Calculated properties

Y2CoRu3Si4 (P-4m2) by r2SCAN => conventional cell volume (Z = 1) 160.6 Å³, volume per atom 16.06 Å³
CoCuO4 (Amm2) by rev-vdW-DF2 => volume of the conventional unit cell 109.4 Å³, number of atoms in the cell 12
B2 LiMg by AM05 => unit cell volume (2 atoms) 40.06 Å³, volume per atom 20.03 Å³
V5Co2Ir (P-4m2) by r2SCAN => unit cell volume (8 atoms) 100.0 Å³, volume per atom 12.50 Å³
Ga4BP4Sb (R3m) by HSE06 => conventional cell volume (hexagonal axes, Z = 3) 604.2 Å³, volume per atom 20.14 Å³
ZrCuSiP (P4/nmm) by LDA => cell volume V 116.6 Å³, number of atoms in the cell 8
Sr3PCl3 (Pm-3m) by PBEsol => unit cell volume 211.6 Å³, number of atoms in the cell 7
V3NbN4 (P4/mmm) by r2SCAN => unit-cell volume 74.04 Å³, number of formula units Z 1